Computed values

## Y3Au4Ga2 (C2/m), (010) surface, 6.8 Å film
DFT-r2SCAN results
surface energy per unit area: 1.41 J m-2